Computed values

| Compound | Symmetry | Theory | Remark | Net moment per formula unit [μB] |
|---|---|---|---|---|
| MnSbTe | P21/c | r2SCAN | - | 2.00 |
| Ag4As2Na | R-3m | r2SCAN | - | 0.00 |
| MoSb2 | C2/m | r2SCAN | - | 0.00 |
| cubanite (CuFe2S3) | Pnma | r2SCAN+rVV10 | in its own antiferromagnetic order | 0.00 |
| AlFe3Mn4 | P4/mmm | r2SCAN | - | 2.20 |
| CuKPt | Cmcm | r2SCAN | - | 0.00 |
| C2GeMn4Sc2Si | Amm2 | PBEsol | another spin order may be lower | 4.47 |
| AgCuMnS4Si | I-4 | HSE06 | another spin order may be lower | 5.00 |